{"compound": "TiRu5Al4", "space_group": "P4/mmm", "method": "DFT-r2SCAN", "cell volume per atom [Å³ per atom]": 13.5}
{"compound": "AgZn2AlS4 (silver zinc aluminum sulfide)", "space_group": "#121", "system": "Mg-on-Al substitution (MgAl)", "method": "DFT-HSE06", "remark": "further charges may be stable", "trap level Et − Ev (1+/1-) [eV]": 0.40, "trap depth Ec − Et (1+/1-) [eV]": 2.69}
{"compound": "Fe53Co34Zr13 metallic glass", "method": "DFT-r2SCAN", "remark": "a learned potential made the glass; some cells are partly ordered", "specific mass [g/cm³]": 7.87}
{"compound": "HfCoRu2B", "space_group": "P4/mmm", "method": "DFT-r2SCAN", "incompressibility [GPa]": 232}
{"compound": "monoclinic PdGeO4", "space_group": "C2/m, #12", "system": "Pd-site Sm, Δμ from equilibrium with the host's decomposition products", "method": "r2SCAN+rVV10 with HSE06 band edges", "E_f(q = -1, EF = E_VBM) [eV]": 5.03}
{"compound": "ScMg6Ag", "space_group": "P4/mmm", "method": "DFT-r2SCAN", "elastic stiffness constant C11 [GPa]": 93.7, "elastic stiffness constant C12 [GPa]": 12.6, "elastic stiffness constant C13 [GPa]": 40.5, "elastic stiffness constant C33 [GPa]": 57.2, "elastic stiffness constant C44 [GPa]": 49.8, "elastic stiffness constant C66 [GPa]": 20.0}
{"compound": "Cl2Cs2I2Pd", "space_group": "#25", "method": "r2SCAN+rVV10", "Cl quadrupolar coupling magnitude [MHz]": 30.3, "highest NQR transition frequency for Cl [MHz]": 15.3}
{"compound": "GaP2S3Y6", "space_group": "#12", "method": "DFT-r2SCAN", "4d-projected local density of states at the Fermi level per eV per yttrium atom": 0.37, "4s-projected local density of states at the Fermi level per eV per gallium atom": 0.003, "4p-projected local density of states at the Fermi level per eV per gallium atom": 0.36, "3p-projected local density of states at the Fermi level per eV per phosphorus atom": 0.064, "3p-projected local density of states at the Fermi level per eV per sulfur atom": 0.052}